Calculated properties

Crystal; Symmetry; Method; Perceptual lightness L*; CIELAB a*; Yellowness (b*); C* (CIELAB color)
tetragonal La2Ni4CuSn3; P-4m2; r2SCAN; 74; 5; 5; 7
YAsS; P4/nmm; r2SCAN; 73; 9; 26; 27
orthorhombic Sr3AgAu2; Cmmm; r2SCAN; 70; -4; 2; 5
tetragonal MgTiPt14; P4/mmm; r2SCAN; 88; -2; 4; 4
cubic Zr3Zn3C; Fd-3m; r2SCAN; 76; -1; 8; 8
tetragonal MoFe2Rh5; I4/mmm; r2SCAN; 88; 0.00; 1; 1
monoclinic In8Bi3; C2/m; r2SCAN+rVV10; 91; 1; -1; 1
tetragonal BaAu3In4; P4/mmm; r2SCAN; 85; 2; 5; 5
orthorhombic Sc4AuGeC; Cmcm; r2SCAN; 76; -5; 6; 8
S-phase MgCuAl2; -; r2SCAN; 84; 2; -5; 6
Mg17Al12; I-43m; r2SCAN; 94; 0.00; 0.00; 0.00
V2Pd2C; R-3m; r2SCAN; 83; 0.00; 2; 2